{"compound": "cubic GaIn₃O₆", "space_group": "No. 206", "system": "magnesium at the gallium position (Mg_Ga)", "method": "r²SCAN with HSE06 band edges", "remark": "further charges may be stable", "unpaired electrons (charge 0)": 1, "unpaired electrons (charge -1)": 0.00}
{"compound": "alpha-magnesium orthogermanate", "system": "native germanium interstitial (Geᵢ)", "method": "r²SCAN with HSE06 band edges", "unpaired electrons (charge +4)": 0.00, "unpaired electrons (charge +3)": 1, "unpaired electrons (charge +2)": 0.00, "unpaired electrons (charge 0)": 0.00}
{"compound": "monoclinic MoTmO₄F", "space_group": "No. 12", "system": "nitrogen at the oxygen position (N_O), 8j site at (0.21, 0.31, 0.16)", "method": "r²SCAN with HSE06 band edges", "unpaired electrons (charge +2)": 1, "unpaired electrons (charge +1)": 0.00, "unpaired electrons (charge 0)": 1, "unpaired electrons (charge -1)": 0.00}
{"compound": "monoclinic TaSrF₇", "space_group": "No. 11", "system": "titanium at the tantalum position (Ti_Ta)", "method": "r²SCAN with HSE06 band edges", "unpaired electrons (charge +1)": 0.00, "unpaired electrons (charge 0)": 1, "unpaired electrons (charge -1)": 0.00, "unpaired electrons (charge -2)": 1}